DFT results

- full-Heusler VRu₂Si: vdW-DF-cx spin magnetic moment of V 0.77 Bohr magnetons